Simulation summary

[r2SCAN+rVV10 with HSE06 band edges] YGaS3 (space group Ama2), Ga interstitial (Ga_i) (remark: further charges may be stable): transition level (3+/1+) above E_v = 0.79 eV, transition level (3+/1+) below E_c = 2.06 eV
[r2SCAN] Ni4Au2Sn7 (space group C2/m): width of the hyperbolic region = 0.00 eV, mean imaginary part of the interband dielectric function from 800 to 2500 nm = 39
[r2SCAN] Ti2NbC (space group R-3m): unscreened free-electron (Drude) plasma energy = 4.30 eV, lowest bare plasma energy over all polarisations = 4.09 eV, lowest plasmon excitation energy = 9.79 eV, solar absorptance at zero transmittance = 44 %, fraction of daylight transmitted by a 10-nm-thick film = 27 %, width of the hyperbolic region = 0.00 eV
[r2SCAN+rVV10] Hg3CdS4 (space group I-42m): 1D u_rms(Hg) at 298 K = 0.199 Å, 1D u_rms(Cd) at 298 K = 0.149 Å, 1D u_rms(S) at 298 K = 0.140 Å
[r2SCAN+U] CaNi2O3(O2) (space group Pmmn): bandgap pressure coefficient α_P = 40.5 meV/GPa, calculated volumetric deformation potential of the energy gap = -3.82 eV, calculated volume deformation potential of the minimum direct band gap = -3.82 eV, log-log slope of magnetic moment versus volume = 0.85, K = 94.4 GPa
[r2SCAN+U] ahrensite (ferrous orthosilicate): site magnetic moment (max.) = 3.50 μB, saturation magnetization = 0.00 T, magnetic energy difference ΔE = E_other − E_FM (lowest-energy other order) = -6 meV per magnetic atom; vs observed: Fe2SiO4 (olivine, Pnma): ordered moment 3.9 μB (for Fe, Fe II site, neutron diffraction)
[PBEsol] Cd5HgO6 (space group C2/m), (001) biaxial strain, ε_∥ = +1.6%, ε_⊥ = 0: R at 589 nm = 24.36 %, RI at 589 nm = 2.755, imaginary part of the refractive index at 589 nm = 0.686, RI at 193 nm = 1.685, imaginary part of the refractive index at 193 nm = 1.258
[r2SCAN] Zr2TaC2 (space group C2/c): formation enthalpy = -0.86 eV atom⁻¹
[r2SCAN+rVV10] Y8Sb3Te4S (space group R-3m): DOS(E_F) (with SOC) = 0.36 per eV per atom
[r2SCAN] Ru2AlGe (space group P4/mmm): real part of the dielectric function at 633 nm = 7.5, Im(ε) at 633 nm = 7.0
[RPBE] CeRu4P12 (space group Im-3): magnetic moment = 0.00 μ_B/atom
[HSE12s] BeHgS2 (space group Pna2_1): calculated E_gap = 2.69 eV
[r2SCAN+SOC] CdHg3Zn4Se8 (space group P3m1) (remark: doubtful: it includes the strain energy of another functional's geometry): formation enthalpy = -0.59 eV atom⁻¹
[BEEF-vdW] TiPtAl2 (space group P2_1/m): calculated E_gap = 0.00 eV
[r2SCAN] Ti3Co2Zn3 (space group P-62m): rigidity modulus = 56.7 GPa, modulus of elasticity = 149 GPa, Poisson's ratio σ = 0.32, mass density = 6.77 g/cm3, K = 135 GPa, elastic anisotropy (universal index) = 0.04
[r2SCAN] BaRhIn2 (space group Cmcm): B_0 = 47 GPa
[r2SCAN] Ba2Sr5Ca5 (space group C2/m): principal EFG component V_zz at the Ba site = 1.72 ×10²¹ V/m², barium electric field gradient (EFG) asymmetry parameter = 0.91, unsigned quadrupole coupling constant (QCC) of Ba = 9.81 MHz, highest pure quadrupole resonance frequency of barium = 5.53 MHz
[r2SCAN] Ti4N3 (space group C2/m): elastic stiffness C46 = 2.0 GPa
[r2SCAN] Cm2Ti2O5S2 (space group I4/mmm): calculated E_gap = 1.05 eV
[r2SCAN+rVV10] C8H13N2O5P (space group Pc): elastic stiffness C46 = -0.4 GPa
[r2SCAN] Ca2Fe3IrGe4 (space group P1), (001) surface: work function φ = 2.39 eV
[r2SCAN+rVV10] C4H12AgCsN2O8S4 (space group C2/c): NN C–H separation = 1.09 Å, NN O–S separation = 1.45 Å, NN N–S separation = 1.61 Å, NN Ag–N separation = 2.12 Å, NN Cs–O separation = 3.02 Å
[PBEsol] In2SnSe5 (space group P1): directional harmonic mean hole mass ⟨1/m_h*⟩⁻¹ = 0.328 m_0, G_VRH = 9.88 GPa, VRH Young's modulus = 24.54 GPa, ν_VRH = 0.242, polycrystalline longitudinal elastic wave velocity v_l = 2.455 km/s
[PET-OMat-S (machine-learned potential)] MnP-type tungsten monophosphide (space group Pnma), (010) biaxial strain, ε = -2% (remark: without LO-TO splitting): highest Γ-point phonon frequency = 433 cm⁻¹
[r2SCAN] LaNiPdSbAs (space group P4/nmm): CIELAB lightness L* = 73, CIELAB red-green coordinate a* = -1, CIE b* = 2, C* = 2
[HSE06] GaAl2P3 (space group P3m1), -0.8% strain applied along the [0001] axis: calculated minimum vertical band gap = 2.961 eV
[r2SCAN] ZrGeSb (space group P4/nmm): RMS Fermi speed = 0.71 ×10⁶ m/s, Allen–Dynes logarithmically averaged phonon energy = 17 meV, α²F(ω)/ω-weighted RMS phonon energy = 19 meV, product λ⟨ω²⟩ of electron-phonon coupling strength and mean-square phonon energy = 130 meV², median phonon energy weighted by α²F(ω)/ω = 19 meV, energy of the highest-frequency phonon mode = 28 meV
[r2SCAN+rVV10] C14H14N4O3 (space group P-1): density-of-states mass of conduction electrons = 12 m_0, N_C (300 K) = 1.1e+21 per cm³, E_CB2 − E_CB1 = 0.00 eV, hole effective mass = 12 m_0, m*_DOS,h = 7.1 m_0, 300 K effective density of valence-band states N_V = 4.8e+20 per cm³
[r2SCAN+rVV10] Y5AgTe4 (space group I4/m): atomic volume = 28.5 Å³ per atom
[r2SCAN] Ag2Au (space group C2/m): volume-specific absorption cross-section σ_abs/V of a small sphere in H₂O (400–700 nm) = 39 μm²/μm³, volume-specific absorption cross-section σ_abs/V of a small sphere in H₂O (700–1350 nm) = 1.0 μm²/μm³
[DD-RSH-CAM] GaGeTe (gallium germanium telluride) (space group R-3m), Ge vacancy (V_Ge): acceptor level (0/1-) above E_v = 0.03 eV, acceptor level (0/1-) below E_c = 0.97 eV, double acceptor level (1-/2-) above E_v = 0.10 eV, double acceptor level (1-/2-) below E_c = 0.89 eV
[r2SCAN+rVV10] YZn3GaBi4 (space group P-3): mass density = 8.50 g/cm3, decomposition energy (negative if stable) = 61 meV atom⁻¹, cohesion energy = 2.74 eV atom⁻¹, Fermi-level density of states = 0.18 per eV per atom